First-principles data

6H-carborundum, +1.6% (11-20) biaxial strain by PET-OMAD-S+D3(BJ) (machine-learned potential) -> elastic strain energy 8.502 meV per atom, mean biaxial stress (tension positive) 8.195 GPa
hexagonal diamond elemental silicon (space group P63/mmc, #194), +1.5% [11-20] uniaxial strain by MACE-MPA-0 (machine-learned potential) -> elastic strain energy 1.930 meV per atom, tension-positive uniaxial stress 2.000 GPa